First-principles data

Bi2In5PSb2 (space group I-4m2, tetragonal) by r²SCAN → cell volume V (Z = 2) 687.3 Å³, volume per atom 34.37 Å³
MnSb2Se5 (space group R-3m) by r2SCAN+rVV10 → cell volume V (hexagonal axes, 24 atoms) 592.6 Å³
Si4CGe3 (space group P-4m2) by HSE12 → cell volume V 144.1 Å³, number of formula units Z 1
C2H7N3O2 (space group P-1, triclinic) by rVV10 → cell volume V (Z = 2) 218.0 Å³